Bi₂MnO₄ [P2₁/c, no. 14] by r²SCAN+U -> Debye sound velocity 1.66 km s⁻¹, maximum speed of sound in any direction 3.89 km s⁻¹, min. single-crystal sound speed (all directions) 0.84 km s⁻¹, acoustic impedance Z (polycrystal) 21.9 MRayl, minimum lattice thermal conductivity at 300 K (Cahill model) 0.50 W/(m K)